film of amorphous Ge0.7Si0.3O2 on Ge7Sn; r²SCAN (remark: a learned potential made the glass; this method failed its lab check); dielectric layer mass density 3.104 g/cm³; optical permittivity of the dielectric 2.358
film of amorphous Zn0.9Al0.1O1.05 on GaN; r²SCAN (remark: a learned potential made the glass); dielectric layer mass density 5.150 g/cm³; optical permittivity of the dielectric 3.885
amorphous Si1O1.22N0.52 on Ga2AsSb; r²SCAN (remark: a learned potential made the glass; this method failed its lab check); dielectric layer mass density 2.412 g/cm³; optical permittivity of the dielectric 2.592